Calculated properties

SrCaPt₂Al₆ (Amm2) by BLYP → unit cell volume 432.3 Å³, number of formula units Z 2, volume per atom 21.61 Å³
MgGaAl (Pnma) by GGA-PBE → conventional cell volume (12 atoms) 226.6 Å³
RhCu5 (R32) by r²SCAN → volume of the conventional unit cell (hexagonal axes, Z = 3) 215.3 Å³
VMo7 (P4/mmm) by r²SCAN → cell volume V (Z = 1) 122.6 Å³
In₂AsP (P4̄m2) by r²SCAN → unit cell volume 108.4 Å³, number of formula units Z 1
2H-CuAlO2 (P63/mmc) by GGA-PBE → conventional cell volume (8 atoms) 81.97 Å³, volume per atom 10.25 Å³
Mg₃Al₄Ge₂ (P6̄2m) by r²SCAN → cell volume V 166.2 Å³, number of atoms in the cell 9, volume per atom 18.47 Å³
NbReSi₄ (C2/m) by PET-OMat-S (machine-learned potential) → volume of the conventional unit cell (12 atoms) 166.9 Å³, volume per atom 13.91 Å³
MgNi₂Ga (Fm3̄m) by r²SCAN → cell volume (16 atoms) 200.2 Å³
LiLa₂Sn₄ (Amm2) by r²SCAN → volume of the conventional unit cell 383.7 Å³, number of atoms in the cell 14
YAlSi (Cmcm) by LDA → volume of the unit cell 223.3 Å³, number of atoms in the cell 12, volume per atom 18.60 Å³
Ca₃Ga₂N₄ (C2/c) by r²SCAN → unit cell volume (36 atoms) 491.8 Å³
V₉Ir₃Si₄ (Pmm2) by r²SCAN → unit cell volume (16 atoms) 205.9 Å³
Ti2TaNbV2N6 (C2) by r²SCAN → unit cell volume (24 atoms) 232.7 Å³
LaAgOTe (P4/nmm) by r²SCAN+rVV10 → volume of the conventional unit cell 175.8 Å³, number of formula units Z 2
WAl (Fd-3m) by HSE → volume of the conventional unit cell (Z = 8) 239.1 Å³
ZnSnS₂ (Pmmm) by PET-OMat-S (machine-learned potential) → unit cell volume (Z = 3) 249.3 Å³
Ba2Pt3 (P-3m1) by HISS → volume of the conventional unit cell (Z = 1) 171.2 Å³
SnBi2Te4 (I-4m2) by GGA-PBEsol → conventional cell volume 478.8 Å³, number of formula units Z 2, volume per atom 34.20 Å³
BaNb2O6 (Pbam) by r²SCANh → cell volume V (18 atoms) 248.2 Å³
BaLaAuTe₃ (P2₁/m) by PET-OMAD-S (machine-learned potential) (remark: doubtful: this method may have relaxed the cell to another structure than the given one) → unit cell volume 415.4 Å³, number of atoms in the cell 12
Si₂O₃Br₂ (Ccc2) by r²SCAN+rVV10 → unit cell volume 654.6 Å³, number of formula units Z 4
Na₃LaCl₆ (R3̄) by GGA-PBEsol → volume of the conventional unit cell (hexagonal axes, 30 atoms) 842.4 Å³
NaAcRuH₆ (P3m1) by r²SCAN → cell volume (9 atoms) 100.8 Å³